Simulation summary

DFT-HSE06 gives electron carriers in α-LiErO2 a thermoelectric power (TEP) at 300 K with doping of 1e+18 per cubic centimetre of -394 μV/K, a thermoelectric power (TEP) at 300 K with doping of 1e+19 per cubic centimetre of -204 μV/K and a thermoelectric power (TEP) at 300 K with doping of 1e+20 per cubic centimetre of -64 μV/K. HSE06+SOC predicts that mobile holes (h⁺) in Ag3Bi3TiS8 (R-3m) has a thermoelectric power (TEP) at 300 K with doping of 1e+18 per cubic centimetre of 442 μV/K, a thermoelectric power (TEP) at 300 K with doping of 1e+19 per cubic centimetre of 250 μV/K, a thermoelectric power (TEP) at 300 K with doping of 1e+20 per cubic centimetre of 102 μV/K and a thermoelectric power (TEP) at 300 K with doping of 1e+21 per cubic centimetre of 25 μV/K. r2SCAN+SOC gives holes in 4H-SnS2 (P63mc) a thermoelectric power (TEP) at 300 K with doping of 1e+18 per cubic centimetre of 700 μV/K, a thermoelectric power (TEP) at 300 K with doping of 1e+19 per cubic centimetre of 502 μV/K, a thermoelectric power (TEP) at 300 K with doping of 1e+20 per cubic centimetre of 304 μV/K and a thermoelectric power (TEP) at 300 K with doping of 1e+21 per cubic centimetre of 120 μV/K. r2SCAN+SOC gives mobile holes (h⁺) in strontium tetrahydroborate (Pbcn) a thermoelectric power (TEP) at 300 K with doping of 1e+18 per cubic centimetre of 560 μV/K, a thermoelectric power (TEP) at 300 K with doping of 1e+19 per cubic centimetre of 364 μV/K, a thermoelectric power (TEP) at 300 K with doping of 1e+20 per cubic centimetre of 190 μV/K and a thermoelectric power (TEP) at 300 K with doping of 1e+21 per cubic centimetre of 91 μV/K. HSE06+SOC gives mobile holes (h⁺) in hafnium diphosphide (Pnma) a thermoelectric power (TEP) at 300 K with doping of 1e+18 per cubic centimetre of 1 μV/K, a thermoelectric power (TEP) at 300 K with doping of 1e+19 per cubic centimetre of 1 μV/K, a thermoelectric power (TEP) at 300 K with doping of 1e+20 per cubic centimetre of 2 μV/K and a thermoelectric power (TEP) at 300 K with doping of 1e+21 per cubic centimetre of 8 μV/K. r2SCAN+SOC predicts that mobile holes (h⁺) in monoclinic Ba2BiTaO6 has a thermoelectric power (TEP) at 300 K with doping of 1e+18 per cubic centimetre of 487 μV/K, a thermoelectric power (TEP) at 300 K with doping of 1e+19 per cubic centimetre of 293 μV/K, a thermoelectric power (TEP) at 300 K with doping of 1e+20 per cubic centimetre of 129 μV/K and a thermoelectric power (TEP) at 300 K with doping of 1e+21 per cubic centimetre of 42 μV/K. HSE06+SOC gives holes in CsCd(NO2)3 (R3) a thermoelectric power (TEP) at 300 K with doping of 1e+18 per cubic centimetre of 712 μV/K, a thermoelectric power (TEP) at 300 K with doping of 1e+19 per cubic centimetre of 514 μV/K, a thermoelectric power (TEP) at 300 K with doping of 1e+20 per cubic centimetre of 316 μV/K and a thermoelectric power (TEP) at 300 K with doping of 1e+21 per cubic centimetre of 119 μV/K. HSE06+SOC gives mobile holes (h⁺) in SrAl2Si2 (P-3m1) a thermoelectric power (TEP) at 300 K with doping of 1e+18 per cubic centimetre of -47 μV/K, a thermoelectric power (TEP) at 300 K with doping of 1e+19 per cubic centimetre of -39 μV/K, a thermoelectric power (TEP) at 300 K with doping of 1e+20 per cubic centimetre of 43 μV/K and a thermoelectric power (TEP) at 300 K with doping of 1e+21 per cubic centimetre of 29 μV/K. HSE06+SOC gives electron carriers in dibismuth tritelluride (R3m) a thermoelectric power (TEP) at 300 K with doping of 1e+18 per cubic centimetre of -386 μV/K, a thermoelectric power (TEP) at 300 K with doping of 1e+19 per cubic centimetre of -212 μV/K and a thermoelectric power (TEP) at 300 K with doping of 1e+20 per cubic centimetre of -56 μV/K. r2SCAN+SOC predicts that mobile holes (h⁺) in Sr6YRh(BO3)6 (R-3) (remark: The holes are so heavy that they may hop rather than move in bands, which the calculation assumes) has a thermoelectric power (TEP) at 300 K with doping of 1e+18 per cubic centimetre of 741 μV/K, a thermoelectric power (TEP) at 300 K with doping of 1e+19 per cubic centimetre of 543 μV/K, a thermoelectric power (TEP) at 300 K with doping of 1e+20 per cubic centimetre of 343 μV/K and a thermoelectric power (TEP) at 300 K with doping of 1e+21 per cubic centimetre of 131 μV/K. HSE06+SOC predicts that mobile holes (h⁺) in Mg2ZnSe2S (Cmc21) has a thermoelectric power (TEP) at 300 K with doping of 1e+18 per cubic centimetre of 532 μV/K, a thermoelectric power (TEP) at 300 K with doping of 1e+19 per cubic centimetre of 338 μV/K, a thermoelectric power (TEP) at 300 K with doping of 1e+20 per cubic centimetre of 171 μV/K and a thermoelectric power (TEP) at 300 K with doping of 1e+21 per cubic centimetre of 57 μV/K. r2SCAN+SOC predicts that mobile holes (h⁺) in Mg2B24C (P-4n2) has a thermoelectric power (TEP) at 300 K with doping of 1e+18 per cubic centimetre of 606 μV/K, a thermoelectric power (TEP) at 300 K with doping of 1e+19 per cubic centimetre of 410 μV/K, a thermoelectric power (TEP) at 300 K with doping of 1e+20 per cubic centimetre of 227 μV/K and a thermoelectric power (TEP) at 300 K with doping of 1e+21 per cubic centimetre of 72 μV/K. HSE06+SOC predicts that electron carriers in NaScGe2O6 (C2/c) has a thermoelectric power (TEP) at 300 K with doping of 1e+18 per cubic centimetre of -396 μV/K, a thermoelectric power (TEP) at 300 K with doping of 1e+19 per cubic centimetre of -206 μV/K and a thermoelectric power (TEP) at 300 K with doping of 1e+20 per cubic centimetre of -66 μV/K. r2SCAN+SOC gives mobile holes (h⁺) in disilver chromate (Fd-3m) (remark: The undoped crystal's own electrons and holes change the coefficient by 10 μV/K or more up to 10¹⁸ per cm³ at 900 K, and the second set's often at heavier doping and lower temperature too. Those values hang on the gap, and on giving electrons and holes the same relaxation time. r2SCAN usually makes a gap too narrow. HSE06 gives these bands a gap of 2.42 eV) a thermoelectric power (TEP) at 300 K with doping of 1e+18 per cubic centimetre of 598 μV/K, a thermoelectric power (TEP) at 300 K with doping of 1e+19 per cubic centimetre of 402 μV/K, a thermoelectric power (TEP) at 300 K with doping of 1e+20 per cubic centimetre of 228 μV/K and a thermoelectric power (TEP) at 300 K with doping of 1e+21 per cubic centimetre of 113 μV/K. r2SCAN+SOC predicts that mobile holes (h⁺) in SrCd2P2 (P-3m1) has a thermoelectric power (TEP) at 300 K with doping of 1e+18 per cubic centimetre of 466 μV/K, a thermoelectric power (TEP) at 300 K with doping of 1e+19 per cubic centimetre of 278 μV/K, a thermoelectric power (TEP) at 300 K with doping of 1e+20 per cubic centimetre of 129 μV/K and a thermoelectric power (TEP) at 300 K with doping of 1e+21 per cubic centimetre of 37 μV/K. DFT-HSE06 predicts that mobile holes (h⁺) in Sm3AuO6 (P-1) has a thermoelectric power (TEP) at 300 K with doping of 1e+18 per cubic centimetre of 645 μV/K, a thermoelectric power (TEP) at 300 K with doping of 1e+19 per cubic centimetre of 447 μV/K, a thermoelectric power (TEP) at 300 K with doping of 1e+20 per cubic centimetre of 256 μV/K and a thermoelectric power (TEP) at 300 K with doping of 1e+21 per cubic centimetre of 105 μV/K. r2SCAN+SOC predicts that electron carriers in rhombohedral zinc orthogermanate has a thermoelectric power (TEP) at 300 K with doping of 1e+18 per cubic centimetre of -341 μV/K, a thermoelectric power (TEP) at 300 K with doping of 1e+19 per cubic centimetre of -158 μV/K and a thermoelectric power (TEP) at 300 K with doping of 1e+20 per cubic centimetre of -44 μV/K. r2SCAN+SOC predicts that electron carriers in YSnF7 (P21/c) has a thermoelectric power (TEP) at 300 K with doping of 1e+18 per cubic centimetre of -464 μV/K, a thermoelectric power (TEP) at 300 K with doping of 1e+19 per cubic centimetre of -269 μV/K and a thermoelectric power (TEP) at 300 K with doping of 1e+20 per cubic centimetre of -104 μV/K. HSE06+SOC gives electrons in Ca2MgAl2Si3O12 (P1) a thermoelectric power (TEP) at 300 K with doping of 1e+18 per cubic centimetre of -388 μV/K, a thermoelectric power (TEP) at 300 K with doping of 1e+19 per cubic centimetre of -198 μV/K and a thermoelectric power (TEP) at 300 K with doping of 1e+20 per cubic centimetre of -61 μV/K. HSE06+SOC gives electron carriers in BaAg2SiSe4 (I222) a thermoelectric power (TEP) at 300 K with doping of 1e+18 per cubic centimetre of -307 μV/K, a thermoelectric power (TEP) at 300 K with doping of 1e+19 per cubic centimetre of -132 μV/K and a thermoelectric power (TEP) at 300 K with doping of 1e+20 per cubic centimetre of -54 μV/K. HSE06+SOC predicts that holes in Ru4Al3B2 (P4/mmm) has a thermoelectric power (TEP) at 300 K with doping of 1e+18 per cubic centimetre of -1 μV/K, a thermoelectric power (TEP) at 300 K with doping of 1e+19 per cubic centimetre of -1 μV/K, a thermoelectric power (TEP) at 300 K with doping of 1e+20 per cubic centimetre of -1 μV/K and a thermoelectric power (TEP) at 300 K with doping of 1e+21 per cubic centimetre of 0 μV/K. r2SCAN+SOC gives electrons in Ba3TiSn2O9 (P-3m1) a thermoelectric power (TEP) at 300 K with doping of 1e+18 per cubic centimetre of -423 μV/K, a thermoelectric power (TEP) at 300 K with doping of 1e+19 per cubic centimetre of -235 μV/K, a thermoelectric power (TEP) at 300 K with doping of 1e+20 per cubic centimetre of -114 μV/K and a thermoelectric power (TEP) at 300 K with doping of 1e+21 per cubic centimetre of -121 μV/K. HSE06+SOC gives electron carriers in AISe (R-3m) a thermoelectric power (TEP) at 300 K with doping of 1e+18 per cubic centimetre of -26 μV/K, a thermoelectric power (TEP) at 300 K with doping of 1e+19 per cubic centimetre of -213 μV/K and a thermoelectric power (TEP) at 300 K with doping of 1e+20 per cubic centimetre of -108 μV/K. HSE06+SOC gives electron carriers in monoclinic beta-molybdic anhydride a thermoelectric power (TEP) at 300 K with doping of 1e+18 per cubic centimetre of -617 μV/K, a thermoelectric power (TEP) at 300 K with doping of 1e+19 per cubic centimetre of -420 μV/K, a thermoelectric power (TEP) at 300 K with doping of 1e+20 per cubic centimetre of -231 μV/K and a thermoelectric power (TEP) at 300 K with doping of 1e+21 per cubic centimetre of -61 μV/K. r2SCAN+SOC gives holes in tetradymite (Bi2Te2S) (R-3m) (remark: The undoped crystal's own electrons and holes change the coefficient by 10 μV/K or more up to 10¹⁸ per cm³ at 300 K, up to 10¹⁹ at 600 K and up to 10²⁰ at 900 K, and the second set's often at heavier doping and lower temperature too. Those values, of which some even have their sign reversed, hang on the gap, and on giving electrons and holes the same relaxation time. r2SCAN usually makes a gap too narrow. HSE06 gives these bands a gap of 0.18 eV) a thermoelectric power (TEP) at 300 K with doping of 1e+18 per cubic centimetre of 388 μV/K, a thermoelectric power (TEP) at 300 K with doping of 1e+19 per cubic centimetre of 277 μV/K, a thermoelectric power (TEP) at 300 K with doping of 1e+20 per cubic centimetre of 126 μV/K and a thermoelectric power (TEP) at 300 K with doping of 1e+21 per cubic centimetre of 40 μV/K. r2SCAN+SOC gives holes in SiO2 (P6222) a thermoelectric power (TEP) at 300 K with doping of 1e+18 per cubic centimetre of 787 μV/K, a thermoelectric power (TEP) at 300 K with doping of 1e+19 per cubic centimetre of 589 μV/K, a thermoelectric power (TEP) at 300 K with doping of 1e+20 per cubic centimetre of 392 μV/K and a thermoelectric power (TEP) at 300 K with doping of 1e+21 per cubic centimetre of 204 μV/K. r2SCAN+SOC gives mobile holes (h⁺) in GaTeCl (Pnnm) a thermoelectric power (TEP) at 300 K with doping of 1e+18 per cubic centimetre of 441 μV/K, a thermoelectric power (TEP) at 300 K with doping of 1e+19 per cubic centimetre of 250 μV/K, a thermoelectric power (TEP) at 300 K with doping of 1e+20 per cubic centimetre of 99 μV/K and a thermoelectric power (TEP) at 300 K with doping of 1e+21 per cubic centimetre of 41 μV/K. HSE06+SOC predicts that electron carriers in Ba3SnO5 (I4/mcm) has a thermoelectric power (TEP) at 300 K with doping of 1e+18 per cubic centimetre of -388 μV/K, a thermoelectric power (TEP) at 300 K with doping of 1e+19 per cubic centimetre of -199 μV/K and a thermoelectric power (TEP) at 300 K with doping of 1e+20 per cubic centimetre of -62 μV/K. DFT-HSE06 predicts that electron carriers in DyIrSi3 (I4mm) has a thermoelectric power (TEP) at 300 K with doping of 1e+18 per cubic centimetre of 2 μV/K, a thermoelectric power (TEP) at 300 K with doping of 1e+19 per cubic centimetre of 2 μV/K, a thermoelectric power (TEP) at 300 K with doping of 1e+20 per cubic centimetre of 2 μV/K and a thermoelectric power (TEP) at 300 K with doping of 1e+21 per cubic centimetre of 3 μV/K. HSE06+SOC gives holes in Ba3P4 (Fdd2) a thermoelectric power (TEP) at 300 K with doping of 1e+18 per cubic centimetre of 480 μV/K, a thermoelectric power (TEP) at 300 K with doping of 1e+19 per cubic centimetre of 286 μV/K, a thermoelectric power (TEP) at 300 K with doping of 1e+20 per cubic centimetre of 133 μV/K and a thermoelectric power (TEP) at 300 K with doping of 1e+21 per cubic centimetre of 76 μV/K. HSE06+SOC gives mobile holes (h⁺) in NaLi3(NH2)4 (I-4) a thermoelectric power (TEP) at 300 K with doping of 1e+18 per cubic centimetre of 809 μV/K, a thermoelectric power (TEP) at 300 K with doping of 1e+19 per cubic centimetre of 611 μV/K, a thermoelectric power (TEP) at 300 K with doping of 1e+20 per cubic centimetre of 413 μV/K and a thermoelectric power (TEP) at 300 K with doping of 1e+21 per cubic centimetre of 219 μV/K. HSE06+SOC gives electron carriers in SrZnPF (P4/nmm) a thermoelectric power (TEP) at 300 K with doping of 1e+18 per cubic centimetre of -375 μV/K, a thermoelectric power (TEP) at 300 K with doping of 1e+19 per cubic centimetre of -189 μV/K and a thermoelectric power (TEP) at 300 K with doping of 1e+20 per cubic centimetre of -59 μV/K.